Calculated properties

r2SCAN+rVV10 and r2SCAN gives AlGeSe (R-3m) an electron Frohlich coupling of 0.321, an electron polaron binding of 13 meV and an electron polaron mass of 0.58 m_e.

r2SCAN+U shifted to the HSE06 gap gives AgFeCr2O8 (P-3m1) a refractive index at long wavelengths of 2.30, an electronic permittivity of 5.31, a refractive index at 589 nm of 2.53, a birefringence at long wavelengths of 0.050, a birefringence at 589 nm of 0.128 and an onset of direct absorption at 1 per μm of 2.36 eV.

r2SCAN+U predicts that CrPtZnO3 (P-1) has an energy of formation of -1.58 eV/atom.

r2SCAN+rVV10 gives a-Al23.3La10.3Nb4.6O61.8 (remark: a learned potential made the glass; this method failed its lab check; its conductivities tend to be low) a Allen-Feldman thermal conductivity (100 K) of 0.410 W/(m K), a Allen-Feldman thermal conductivity (150 K) of 0.599 W/(m K), a Allen-Feldman thermal conductivity (200 K) of 0.741 W/(m K), a Allen-Feldman thermal conductivity (250 K) of 0.845 W/(m K), a Allen-Feldman thermal conductivity (400 K) of 1.02 W/(m K) and a Allen-Feldman thermal conductivity (500 K) of 1.07 W/(m K).

DFT (LDA) predicts that NiCoGe4 (R-3m) (2.5 GPa) has a volume of 14.1 Å³/atom.

r2SCAN+rVV10 predicts that InZnKBr4 (P21/m) has a field gradient Vzz (K) of -1.11 ×10²¹ V/m², a field gradient's asymmetry (K) of 0.47, a quadrupole coupling size (K) of 1.62 MHz, a highest NQR line (K) of 0.841 MHz, a field gradient Vzz (Zn) of 1.10 ×10²¹ V/m² and a field gradient's asymmetry (Zn) of 0.79.

DFT-r2SCAN gives InZn2O4 (P-1) a density of 5.62 g/cm³, an energy above competing phases of 54 meV/atom and a cohesive energy of 3.93 eV/atom.

r2SCAN with HSE06 band edges gives a N-on-Al antisite (N_Al) in Al17O21N3 (P1) (crystallographic site 1a located at 0.74, 0.37, 0.51) (remark: further charges may be stable) a zero phonon line (hole capture at charge -1) of 3.24 eV, a relaxation energy (hole capture at charge -1) of 1.62 eV, a mean phonon energy (hole capture at charge -1) of 97 meV, a lower bound on the Huang Rhys factor (hole capture at charge -1) of 16.6, a classical barrier to nonradiative capture (hole capture at charge -1) of 0.41 eV and an emission peak if radiative (hole capture at charge -1) of 1.62 eV.